compound, symmetry, system, method, remark, result
thortveitite-type indium germanate, -, strained +2.4% in shear between [100] and [010], HSE06, -, lowest optical phonon at the zone centre (negative if imaginary) 43.12 cm⁻¹
BaAu2Ga2, I4/mmm, +0.75% uniaxial strain along [001], HSE12, -, lowest optical phonon at the zone centre (negative if imaginary) 55.15 cm⁻¹
WMoRhAl₉, P312, -, MACE-MPA-0 (machine-learned potential), -, lowest optical phonon at the zone centre (negative if imaginary) 92.49 cm⁻¹
CdZn₃Se₃Te, P3m1, -, Stillinger-Weber (force field), -, lowest optical phonon at the zone centre (negative if imaginary) 44.61 cm⁻¹
KVOBr₃Cl, P1, biaxially strained by -0.75% in the (001) plane, r2SCAN, -, lowest optical phonon at the zone centre (negative if imaginary) 55.01 cm⁻¹
LaCu2BiO2Se2, P4mm, -, MACE-MPA-0 (machine-learned potential), -, lowest optical phonon at the zone centre (negative if imaginary) 27.40 cm⁻¹
Mg₂LaPt₂, I4/mmm, -, PBEsol, -, lowest optical phonon at the zone centre (negative if imaginary) 74.76 cm⁻¹; resistivity from phonons at 300 K (in the basal plane) 16.11 μΩ cm; resistivity from phonons at 300 K (along c) 10.94 μΩ cm; electron-phonon coupling constant λ 0.293; electrons' mean free path at 300 K 10.88 nm
tin sesquioxide, C2/m, -, MACE-MPA-0+D3(BJ) (machine-learned potential), -, lowest optical phonon at the zone centre (negative if imaginary) 64.24 cm⁻¹
PS, C2/c, pressurized to 1 GPa, PET-MAD-S 1.6+D3(BJ) (machine-learned potential), doubtful: it relaxed to a cell whose proportions differ from the given one's by over 8%, lowest optical phonon at the zone centre (negative if imaginary) 19.45 cm⁻¹
V6RhGa, Pm-3, -, PET-OMat-S (machine-learned potential), -, lowest optical phonon at the zone centre (negative if imaginary) 132.6 cm⁻¹
YGa₂AlN₄, Pmm2, -, r2SCAN+D3(BJ), -, lowest optical phonon at the zone centre (negative if imaginary) 122.8 cm⁻¹; mean electronic relative permittivity 5.800; long-wavelength refractive index (mean over directions) 2.408
SrCaSe6, P-4, on the lattice of SrCaS6, PBEsol, -, lowest optical phonon at the zone centre (negative if imaginary) 75.49 cm⁻¹
Li₂TiCrS₄, P2/m, -, r2SCAN, -, lowest optical phonon at the zone centre (negative if imaginary) 129.7 cm⁻¹
Mn4Pd4BiSb3, P-43m, -, PBEsol, -, lowest optical phonon at the zone centre (negative if imaginary) 72.19 cm⁻¹
In2Ga5As7, R3m, -, r2SCAN, -, lowest optical phonon at the zone centre (negative if imaginary) 31.29 cm⁻¹; mean lattice thermal conductivity at 300 K 18.45 W/(m K); lattice thermal conductivity across the c axis at 300 K 21.14 W/(m K); lattice thermal conductivity along the c axis at 300 K 13.05 W/(m K); mean lattice thermal conductivity at 300 K with a single isotope of each element 18.66 W/(m K)
Ba₂MgO₃, P3̄m1, -, MACE-MPA-0 (machine-learned potential), -, lowest optical phonon at the zone centre (negative if imaginary) -98.67 cm⁻¹
BaAu₃Ga₂, P6/mmm, -, BEEF-vdW, -, lowest optical phonon at the zone centre (negative if imaginary) 12.59 cm⁻¹
monoclinic nitrogen dioxide, -, pressurized to 2 GPa, PET-MAD-S 1.6+D3(BJ) (machine-learned potential), -, lowest optical phonon at the zone centre (negative if imaginary) 68.27 cm⁻¹
Ti₃ZnN, P6₃/mmc, -, PET-OMat-S (machine-learned potential), -, lowest optical phonon at the zone centre (negative if imaginary) 101.2 cm⁻¹
Zn₂Y₆Ga₃Si, I4mm, in the unit cell of Mg₂Y₆Ga₃Si, SevenNet-l3i5 (machine-learned potential), -, lowest optical phonon at the zone centre (negative if imaginary) 58.24 cm⁻¹
Cu4SnPbS6, Cm, -, PET-OMat-S (machine-learned potential), -, lowest optical phonon at the zone centre (negative if imaginary) 44.20 cm⁻¹
Au₂AgBi₃In₂, C222, -, SevenNet-l3i5 (machine-learned potential), doubtful: it relaxed to a cell whose proportions differ from the given one's by over 8%, lowest optical phonon at the zone centre (negative if imaginary) -28.40 cm⁻¹
Co3Al2B2, Cmmm, -, PBEsol, -, lowest optical phonon at the zone centre (negative if imaginary) 119.8 cm⁻¹
Cu₃Sc₃SiSe₈, P4̄, biaxially strained by -1.2% in the (001) plane, PBEsol, -, lowest optical phonon at the zone centre (negative if imaginary) 21.96 cm⁻¹